formula  space group  case  functional  remark  result
Cd4Te2SeS  No. 121  300 K  r2SCAN+rVV10  -  cubic forces at classical thermal displacements percent of harmonic 24; four phonon percent of heat carrying phonons scattering 29; tunnelling percent of conductivity 3
Au3TiTe4  No. 215  -  r2SCAN+rVV10  -  nearest neighbours (Au–Te) 2.69 Å; nearest neighbours (Ti–Te) 2.75 Å
NiPd5  P4/mmm  (100) surface, ending in half a plane of NiPd2 over 3 Pd  r²SCAN  -  outer atoms move out from slab middle (Ni) -0.20 Å; outer atoms move out from slab middle (Pd) -0.08 Å
Ga2AsP(001) [P-4m2] [zincblende (100)] on BiOCl(001) [P4/nmm]  -  -  r2SCAN+rVV10 with HSE06 band edges  -  valence offset (film less substrate) 3.31 eV
Mn2Al9  P21/c  (001) surface, ending in Al over 3 Al  r²SCAN  -  work function 4.04 eV
Cs3IO5  No. 63  Cl substitutional on O (ClO), 8g position (0.19, 0.75, 0.25), host decomposition products as atomic reservoirs  r2SCAN with HSE06 band edges  -  formation energy with Fermi level in mid gap 2.35 eV
NaPuWO4(SO4)  No. 82  -  r²SCAN  -  electron mass (in the ab plane) 6.1 m_e; electron mass (along c) 7.7 m_e
Al2O3 glass  -  Rh substitutional on Al (RhAl)  HSE  this method failed its lab check; a learned potential made the glass  standard deviation over sites of the transition level above valence band (+1/0) 0.22 eV; standard deviation over sites of the transition level above valence band (0/-1) 0.43 eV; standard deviation over sites of the transition level above valence band (-1/-2) 0.60 eV
La12Ni6Si  Im-3  -  r²SCAN  -  plasma frequency 1.98 eV; rms Fermi velocity 2.00 ×10⁵ m/s; resistivity times mean free path 27.5 ×10⁻¹⁶ Ω m²
BaAl2Sb2O7  No. 155  -  r²SCAN  -  field gradient Vzz (Ba) -1.98 ×10²¹ V/m²; field gradient's asymmetry (Ba) 0.00; quadrupole coupling size (Ba) 11.3 MHz; highest NQR line (Ba) 5.65 MHz; field gradient Vzz (Al) -0.65 ×10²¹ V/m²; field gradient's asymmetry (Al) 0.00
La2Zn4GaAl3  No. 115  -  r²SCAN  -  bulk modulus 77 GPa
Na6WP4  No. 186  -  r2SCAN+SOC  The undoped crystal's own electrons and holes change the coefficient by 10 μV/K or more up to 10¹⁸ per cm³ at 900 K, and the second set's often at heavier doping and lower temperature too. Those values hang on the gap, and on giving electrons and holes the same relaxation time. r2SCAN usually makes a gap too narrow. HSE06 gives these bands a gap of 1.80 eV  undoped Seebeck coefficient (a, 900 K) -114 μV/K; undoped Seebeck coefficient (c, 900 K) -53 μV/K
NbCoGe  F-43m  -  r²SCAN  -  highest polar longitudinal frequency 349 cm-1
strontium tungsten oxide(010) surface  No. 13  t_film = 11.6 Å  HISS  -  computed smallest direct gap 6.175 eV
Ca2La3Ge5  P-1  -  r²SCAN  -  density 5.37 g/cm³; cohesive energy 4.38 eV/atom; states at Fermi level 0.373 per eV per atom
La2Pd9Sn4  No. 164  -  r²SCAN  -  mean Bader charge (La) 1.60 e; mean Bader charge (Pd) -0.56 e; mean Bader charge (Sn) 0.46 e
cubic Y2O3  Ia-3  Ca on Y's site next to N on O's site  HSE  -  binding energy (positive if they attract) (Fermi level at mid-gap) -0.36 eV; binding energy (positive if they attract) (Fermi level at the conduction band's bottom) -0.58 eV; binding energy (positive if they attract) (between neutral defects) 1.33 eV
Cu3AuIn  Imma  -  r²SCAN  -  colour CIELAB (L*) 85; colour CIELAB (a*) 0.00; colour CIELAB (b*) 9; colour CIELAB (C*) 9
RbSb2Se4  P-1  -  r2SCAN+rVV10  -  gap slope with pressure -73.9 meV/GPa; computed gap slope with log volume 1.49 eV; hydrostatic bulk modulus 20.1 GPa
GaAlTeS  P3m1  -  HSE  -  computed least direct gap 1.61 eV; computed band gap with spin-orbit coupling 1.29 eV; computed least direct gap with spin-orbit coupling 1.29 eV
Zn2NI  Pnma  at 300 K  r²SCAN  -  median free path (heat carriers) 5.9 nm; median speed (heat carriers) 2.1 km/s; median lifetime (heat carriers) 2.8 ps
Hf4GaPN2  P-6m2  -  r²SCAN  -  permittivity at 633 nm (ε1) 1.8; permittivity at 633 nm (ε2) 19
Ca2Co5B4  Fmmm  -  r²SCAN  -  electrons per atom (filled shells, Co 3d) 7.9; band centre from the Fermi level (filled shells, Co 3d) -1.87 eV; electrons per atom (filled shells, B 2p) 2.7; band centre from the Fermi level (filled shells, B 2p) -3.46 eV
1T-zirconium(IV) sulfide  -  H in an interstitial position (H_i)  HSE  further charges may be stable  transition level above valence band (+1/-1) 1.64 eV; transition level below conduction band (+1/-1) 0.07 eV
CaIn4Bi2  No. 14  -  r2SCAN+rVV10  -  electrons per atom (filled shells, Bi 6p) 3.4; band centre from the Fermi level (filled shells, Bi 6p) -2.55 eV
CrNb12O10  No. 123  double counting: following, bands: pbesol, kelvin: 600  PBEsol+DMFT at 600 K, paramagnetic  -  paramagnet's gap by DMFT 0.0 eV; paramagnet's largest lasting local moment along one axis by DMFT 2.61 μB; largest instantaneous local moment along one axis by DMFT 3.15 μB
Y3Ga2Al3  No. 63  -  r²SCAN  -  field gradient Vzz (Ga) 3.13 ×10²¹ V/m²; field gradient's asymmetry (Ga) 0.11; quadrupole coupling size (Ga) 13.0 MHz; highest NQR line (Ga) 6.49 MHz
C7H12Cl6N6O6  No. 5  -  r2SCAN+rVV10  -  mean Bader basin volume (C) 5.0 Å³; mean Bader basin volume (H) 2.2 Å³; mean Bader basin volume (O) 17.0 Å³; mean Bader basin volume (N) 15.1 Å³; mean Bader basin volume (Cl) 28.5 Å³
Ge5Te4S  No. 44  electron carriers  r2SCAN+SOC  The undoped crystal's own electrons and holes change the coefficient by 10 μV/K or more up to 10¹⁹ per cm³ at 600 K and up to 10²⁰ at 900 K, and the second set's often at heavier doping and lower temperature too. Those values, of which some even have their sign reversed, hang on the gap, and on giving electrons and holes the same relaxation time. r2SCAN usually makes a gap too narrow. HSE06 gives these bands a gap of 0.47 eV  highest power factor over relaxation time (300 K) 19 ×10¹⁰ W/(m K² s); highest power factor over relaxation time (600 K) 70 ×10¹⁰ W/(m K² s); highest power factor over relaxation time (900 K) 140 ×10¹⁰ W/(m K² s)
Hf4MnRu3  No. 123  -  r²SCAN  -  unscreened plasma energy of free electrons 4.58 eV; least unscreened plasma energy over polarisations 4.21 eV; lowest plasmon 13.06 eV; sunlight absorbed by an opaque piece 48 %; daylight through a 10 nm film 19 %; width of hyperbolic range 0.00 eV
FrCoF3  No. 194  Fe substitutional on Co (FeCo), 1 of 6 replaced  HSE  -  computed gap between filled and empty levels 2.206 eV; net spin moment of the cell 19 μB; largest spin moment on one atom 3.685 μB
AgMnCr4S8  No. 216  -  r²SCAN  -  mean on site force constant (Ag) 85 N/m; mean on site force constant (Mn) 118 N/m; mean on site force constant (Cr) 162 N/m; mean on site force constant (S) 139 N/m